compound  space group  theory  result
Cu6Hf2TaAs6  P-31m  r2SCAN  unit cell volume 249.9 Å³; number of atoms in the cell 15
InZr₄PN₂  #187  r2SCAN  unit cell volume 131.0 Å³; number of atoms in the cell 8; volume per atom 16.38 Å³
In₄LiSe₅  #164  r2SCAN  unit cell volume 580.0 Å³; number of formula units Z 2
Cr₄InCuS₈  #160  r2SCAN  unit cell volume (hexagonal axes, 42 atoms) 776.6 Å³; volume per atom 18.49 Å³
Pb2HgSnSe4  P2/m  optPBE-vdW  unit cell volume 228.2 Å³; number of atoms in the cell 8
germanium tetrafluoride  #217  PET-OMat-S+D3(BJ) (machine-learned potential)  unit cell volume (10 atoms) 166.1 Å³; volume per atom 16.61 Å³
Mo₅WTa₆  #71  PBEsol  unit cell volume 392.4 Å³; number of formula units Z 2; volume per atom 16.35 Å³
Fe₄Ni₃Co  #160  MACE-MPA-0 (machine-learned potential)  unit cell volume (hexagonal axes) 278.2 Å³; number of atoms in the cell 24; volume per atom 11.59 Å³
FeNbTe2  Pmna  r2SCAN+rVV10  unit cell volume 377.1 Å³; number of formula units Z 4
RhRu₂Y₃  #123  r2SCAN  unit cell volume 117.7 Å³; number of atoms in the cell 6
Cs₂C₁₄Te₃  #2  r2SCAN+rVV10  unit cell volume (Z = 2) 757.7 Å³
CdCuLu  #194  HSE06  unit cell volume (6 atoms) 123.3 Å³
BaLu2F8  I-42m  PBE  unit cell volume 325.8 Å³; number of formula units Z 2
Mo3Te2SSe3  Cm  rVV10  unit cell volume 407.1 Å³; number of atoms in the cell 18
RbK₃Te₂O₆  #150  r2SCAN  unit cell volume 254.5 Å³; number of atoms in the cell 12
BaCa5O6  C2/m  SevenNet-l3i5 (machine-learned potential)  unit cell volume 373.0 Å³; number of formula units Z 2; volume per atom 15.54 Å³
Al₃Ir₄Mg  #139  r2SCAN  unit cell volume (16 atoms) 217.8 Å³
Pd₂Zr  #139  r2SCAN  unit cell volume 103.1 Å³; number of formula units Z 2; volume per atom 17.18 Å³
Rb2ZnGeS4  I-42m  PET-OMAD-S (machine-learned potential)  unit cell volume 389.5 Å³; number of atoms in the cell 16
Y₂LuLaO₆  #6  PBEsol  unit cell volume (Z = 1) 137.6 Å³
Zn₂PbSeTe₂  #156  rVV10  unit cell volume 158.4 Å³; number of atoms in the cell 6
Mg₃CdS₂Se₂  #156  PBEsol  unit cell volume 198.6 Å³; number of formula units Z 1
Al₄SrBaS₄Se₄  #21  PBEsol+D3  unit cell volume 697.1 Å³; number of formula units Z 2; volume per atom 24.90 Å³
C₁₆H₂₀S₂  #2  r2SCAN+D3(BJ)  unit cell volume 345.5 Å³; number of formula units Z 1
FeNb₅  #123  HSE06  unit cell volume 102.4 Å³; number of formula units Z 1
LiH₂N  #138  PBE+D3(BJ)  unit cell volume 111.4 Å³; number of atoms in the cell 16
Al₂Ag₂STe₃  #5  PET-OMAD-S (machine-learned potential)  unit cell volume 437.2 Å³; number of formula units Z 2; volume per atom 27.33 Å³
In₂Hg₃Se₆  #146  r2SCAN+rVV10  unit cell volume (hexagonal axes, Z = 3) 951.7 Å³
InTe  Fm-3m  LDA  unit cell volume (8 atoms) 227.2 Å³
pyrite-type ruthenium disulfide  -  PBEsol  unit cell volume (12 atoms) 173.6 Å³; volume per atom 14.47 Å³
Ti₃ScN₄  #194  PBEsol  unit cell volume 154.9 Å³; number of atoms in the cell 16
SnCaK₂S₄  #10  PBEsol  unit cell volume 196.9 Å³; number of atoms in the cell 8